DFT results

r2SCAN+D3(BJ)-ATM gives ordered Ba0.5Sr0.5La2ZnO5 (space group #97) a volume per atom of 15.0 Å3/atom.

r2SCAN+rVV10 predicts that Pb2BaTe3 (space group #71) has a volume per atom of 37.2 Å3/atom.

TM gives GaZn2CsSe4 (space group #23) a volume per atom of 29.4 Å3/atom.

r2SCAN predicts that Mn21Mo2C6 (space group #225) has a volume per atom of 10.5 Å3/atom.